DFT results

Crystal	Symmetry	Functional	Result
NaTlSn<sub>2</sub>F<sub>6</sub>	R3, #146	r²SCAN+rVV10	m* of holes parallel to the (001) plane 2.8 m_0; hole eff. mass (c direction) 1.7 m_0
K<sub>2</sub>CoSiO<sub>4</sub>	Pca2<sub>1</sub>, #29	r²SCAN+U	hole effective mass along the a axis 14 m_0; m*<sub>h</sub>,b 34 m_0
NaLiSnF<sub>6</sub>	P-31c, #163	DFT (r2SCAN)	m* of holes parallel to the (001) plane 34 m_0; hole eff. mass (c direction) 19 m_0
Sr3Mn2VO9	P2/c	r²SCAN+U	hole eff. mass (9° from c) 0.85 m_0; m*<sub>h</sub>,b 1.9 m_0; hole effective mass at 9° from the normal to the bc plane 4.2 m_0
ZrH<sub>2</sub>S	R3m, #160	DFT (r2SCAN)	m* of holes parallel to the (001) plane 0.16 m_0; hole eff. mass (c direction) 2.5 m_0
Cs<sub>2</sub>SrCd<sub>2</sub>O<sub>4</sub>	C2/m, #12	DFT (r2SCAN)	hole effective mass at 2° from [10−1] 2.2 m_0; m*<sub>h</sub>,b 2.5 m_0; effective hole mass along a direction tilted 22° from the normal to the a–b plane 7.2 m_0
AgCrSnCl6	P312	r²SCAN+U+rVV10	m* of holes parallel to the (001) plane 1.4 m_0; hole eff. mass (c direction) 1.2 m_0
BiGaIr₂S₆	P2₁/m	DFT (r2SCAN)	hole effective mass at 19° from the normal to the bc plane 0.53 m_0; m*<sub>h</sub>,b 1.3 m_0; hole eff. mass (19° from c) 1.6 m_0